[r2SCAN] La2ZnSi3 [P-6m2]: EFG V_zz (La) = 1.26 ×10²¹ V/m², quadrupole asymmetry parameter for lanthanum = 0.00, magnitude of the La quadrupole coupling constant = 6.26 MHz, max. NQR freq. (La) = 1.34 MHz, EFG V_zz (Zn) = 5.30 ×10²¹ V/m², quadrupole asymmetry parameter for zinc = 0.00
[r²SCAN+rVV10] C₁₄H₁₀BrNS [No. 2]: EFG V_zz (N) = -7.81 ×10²¹ V/m², quadrupole asymmetry parameter for nitrogen = 0.04, magnitude of the N quadrupole coupling constant = 3.86 MHz, max. NQR freq. (N) = 2.93 MHz, EFG V_zz (S) = 16.1 ×10²¹ V/m², quadrupole asymmetry parameter for sulfur = 0.74
[r²SCAN+U] GaAl2VO6 [R3]: EFG V_zz (Ga) = 2.95 ×10²¹ V/m², quadrupole asymmetry parameter for gallium = 0.00, magnitude of the Ga quadrupole coupling constant = 12.2 MHz, max. NQR freq. (Ga) = 6.09 MHz, EFG V_zz (V) = 9.50 ×10²¹ V/m², quadrupole asymmetry parameter for vanadium = 0.01
[r²SCAN+rVV10] indium(I) selenide (In₂Se) [No. 63]: EFG V_zz (Se) = -10.3 ×10²¹ V/m², quadrupole asymmetry parameter for selenium = 0.01
[r2SCAN] Y₃CuAl₃Sn₂ [No. 189]: EFG V_zz (Y) = 1.46 ×10²¹ V/m², quadrupole asymmetry parameter for yttrium = 0.38, EFG V_zz (Cu) = -1.47 ×10²¹ V/m², quadrupole asymmetry parameter for copper = 0.00, magnitude of the Cu quadrupole coupling constant = 7.83 MHz, max. NQR freq. (Cu) = 3.92 MHz
[r2SCAN] Zr₂Rh₃Si [No. 166]: EFG V_zz (Zr) = 5.17 ×10²¹ V/m², quadrupole asymmetry parameter for zirconium = 0.00, magnitude of the Zr quadrupole coupling constant = 22.0 MHz, max. NQR freq. (Zr) = 6.60 MHz, EFG V_zz (Rh) = -4.77 ×10²¹ V/m², quadrupole asymmetry parameter for rhodium = 0.29
[r2SCAN] Ta₃CrAl₂C₂ [No. 156]: EFG V_zz (Cr) = 0.79 ×10²¹ V/m², quadrupole asymmetry parameter for chromium = 0.00, magnitude of the Cr quadrupole coupling constant = 2.87 MHz, max. NQR freq. (Cr) = 1.44 MHz
[r2SCAN] ZrRhIrCu [Pmmm]: EFG V_zz (Cu) = -2.34 ×10²¹ V/m², quadrupole asymmetry parameter for copper = 0.01, magnitude of the Cu quadrupole coupling constant = 12.4 MHz, max. NQR freq. (Cu) = 6.22 MHz
[r2SCAN] Zr₃RuGa₃ [No. 12]: EFG V_zz (Ru) = -3.82 ×10²¹ V/m², quadrupole asymmetry parameter for ruthenium = 0.57, magnitude of the Ru quadrupole coupling constant = 42.5 MHz, max. NQR freq. (Ru) = 12.1 MHz
[r2SCAN] PdAu₂Sn₃ [No. 167]: EFG V_zz (Pd) = -4.69 ×10²¹ V/m², quadrupole asymmetry parameter for palladium = 0.00, magnitude of the Pd quadrupole coupling constant = 74.9 MHz, max. NQR freq. (Pd) = 22.5 MHz, EFG V_zz (Sn) = -5.87 ×10²¹ V/m², quadrupole asymmetry parameter for tin = 0.08
[r²SCAN+rVV10] La₂SnSe₅ [No. 55]: EFG V_zz (La) = 5.44 ×10²¹ V/m², quadrupole asymmetry parameter for lanthanum = 0.45, magnitude of the La quadrupole coupling constant = 27.1 MHz, max. NQR freq. (La) = 5.69 MHz, EFG V_zz (Sn) = 2.39 ×10²¹ V/m², quadrupole asymmetry parameter for tin = 0.40
[r²SCAN+rVV10] Ti₂PTe₂ [No. 166]: EFG V_zz (Ti) = -1.49 ×10²¹ V/m², quadrupole asymmetry parameter for titanium = 0.00, magnitude of the Ti quadrupole coupling constant = 8.89 MHz, max. NQR freq. (Ti) = 1.91 MHz, EFG V_zz (P) = -0.32 ×10²¹ V/m², quadrupole asymmetry parameter for phosphorus = 0.00
[r2SCAN] Mo₂CoRh₅ [No. 38]: EFG V_zz (Co) = -1.72 ×10²¹ V/m², quadrupole asymmetry parameter for cobalt = 0.30, magnitude of the Co quadrupole coupling constant = 17.5 MHz, max. NQR freq. (Co) = 3.71 MHz
[r²SCAN+rVV10] Mo₂Te₃Se [No. 156]: EFG V_zz (Se) = -9.71 ×10²¹ V/m², quadrupole asymmetry parameter for selenium = 0.00
[r²SCAN+U] FeZr₂F₁₁ [No. 72]: EFG V_zz (Fe) = 9.99 ×10²¹ V/m², quadrupole asymmetry parameter for iron = 0.35, EFG V_zz (Zr) = -4.38 ×10²¹ V/m², quadrupole asymmetry parameter for zirconium = 0.60, magnitude of the Zr quadrupole coupling constant = 18.6 MHz, max. NQR freq. (Zr) = 5.27 MHz
[r2SCAN] TiFeZn [I4mm]: EFG V_zz (Zn) = -3.11 ×10²¹ V/m², quadrupole asymmetry parameter for zinc = 0.00, magnitude of the Zn quadrupole coupling constant = 9.18 MHz, max. NQR freq. (Zn) = 2.76 MHz
[r2SCAN] KPb(CO3)2 [C2/c]: EFG V_zz (K) = 1.31 ×10²¹ V/m², quadrupole asymmetry parameter for potassium = 0.72, magnitude of the K quadrupole coupling constant = 1.91 MHz, max. NQR freq. (K) = 1.04 MHz, EFG V_zz (Pb) = 11.1 ×10²¹ V/m², quadrupole asymmetry parameter for lead = 0.35
[r²SCAN+rVV10] Sr₅SiSb₂ [No. 62]: EFG V_zz (Si) = 2.93 ×10²¹ V/m², quadrupole asymmetry parameter for silicon = 0.80, EFG V_zz (Sb) = 4.74 ×10²¹ V/m², quadrupole asymmetry parameter for antimony = 0.92, magnitude of the Sb quadrupole coupling constant = 62.3 MHz, max. NQR freq. (Sb) = 16.7 MHz
[r²SCAN+U] BaW₄O₁₂ [No. 229]: EFG V_zz (Ba) = 0.00 ×10²¹ V/m², EFG V_zz (W) = -4.95 ×10²¹ V/m², quadrupole asymmetry parameter for tungsten = 0.00, EFG V_zz (O) = 3.78 ×10²¹ V/m², quadrupole asymmetry parameter for oxygen = 0.32, magnitude of the O quadrupole coupling constant = 2.34 MHz
[r2SCAN] Ti₂NbC [No. 12]: EFG V_zz (Ti) = -0.99 ×10²¹ V/m², quadrupole asymmetry parameter for titanium = 0.64, magnitude of the Ti quadrupole coupling constant = 5.89 MHz, max. NQR freq. (Ti) = 1.21 MHz, EFG V_zz (Nb) = 5.56 ×10²¹ V/m², quadrupole asymmetry parameter for niobium = 0.73
[r2SCAN] Ba₈ZnSn₂ [No. 12]: EFG V_zz (Zn) = 0.69 ×10²¹ V/m², quadrupole asymmetry parameter for zinc = 0.44, magnitude of the Zn quadrupole coupling constant = 2.04 MHz, max. NQR freq. (Zn) = 0.591 MHz, EFG V_zz (Sn) = -4.39 ×10²¹ V/m², quadrupole asymmetry parameter for tin = 0.81
[r2SCAN] Y₂Rh₂Ir₃B₄ [No. 69]: EFG V_zz (Y) = 6.21 ×10²¹ V/m², quadrupole asymmetry parameter for yttrium = 0.99, EFG V_zz (Rh) = -3.96 ×10²¹ V/m², EFG V_zz (B) = 0.75 ×10²¹ V/m², quadrupole asymmetry parameter for boron = 0.94
[r2SCAN] Cu₅GaSi [No. 63]: EFG V_zz (Ga) = 5.34 ×10²¹ V/m², quadrupole asymmetry parameter for gallium = 0.98, magnitude of the Ga quadrupole coupling constant = 22.1 MHz, max. NQR freq. (Ga) = 12.7 MHz, EFG V_zz (Si) = -2.82 ×10²¹ V/m², quadrupole asymmetry parameter for silicon = 0.97
[r2SCAN] Ca₅V₃O₁₂(O₂) [No. 176]: EFG V_zz (V) = -2.48 ×10²¹ V/m², quadrupole asymmetry parameter for vanadium = 0.59, magnitude of the V quadrupole coupling constant = 3.12 MHz, max. NQR freq. (V) = 0.645 MHz